DFT results

[r2SCAN+D4] WMo2Se2S4 in P3m1 (remark: or more): maximum directional electron effective mass = 50 m_e
[a calculation of effective masses (r2SCAN on HSE06's structure, without spin-orbit coupling)] tetragonal Ba4Hf3O12Po in I4/m (remark: or more): maximum directional electron effective mass = 50 m_e